Computed values

[r²SCAN] PrCoGe2 (#63): ω_p = 2.62 eV, RMS Fermi velocity = 3.73 ×10⁵ m/s, ρ_0λ product = 29.8 ×10⁻¹⁶ Ω m², ω_p,min = 1.84 eV, ω_p,max = 3.33 eV, ρλ along the most favorable axis = 20.9 ×10⁻¹⁶ Ω m²
[GGA-PBEsol] Ag3AsSe3 (R3c), -0.75% biaxial strain in the (0001) plane: calculated minimum direct band gap = 0.893 eV
[r²SCAN] La2MgSnO6 (#148) (remark: has imaginary modes): frequency of the most unstable phonon mode = -30 1/cm, maximum phonon frequency = 686 1/cm
[r²SCAN] Sc3IrZn2 (#65): Sc 3d contribution to N(E_F) in states per eV per Sc atom = 0.73, Ir 5d contribution to N(E_F) in states per eV per Ir atom = 0.42, Zn 3d contribution to N(E_F) in states per eV per Zn atom = 0.015
[LDA] Na2AsF5 (I4mm): calculated VBM–CBM gap = 5.03 eV
[r2SCAN+rVV10] CaMo6S8 (R-3): mass per unit volume = 5.26 g/cm3, signed distance to the hull of all other phases (positive above) = -11 meV per atom, E_coh = 5.23 eV atom⁻¹, DOS(E_F) = 0.63 per eV per atom
[rMS-RPBEl] Y2Pt3Pd3 (#47), +3% biaxial strain in the (001) plane, other dimensions held: density of states within about 0.2 eV of the Fermi energy = 0.785 states/eV per atom, strain energy = 30.03 meV per atom, half-trace of the in-plane stress tensor (compression negative) = 8.600 GPa
[PET-OMat-S (machine-learned potential)] NiGe2SeTe2 (I4/mmm) (remark: not the ground state): formation energy from the elements = 0.04 eV atom⁻¹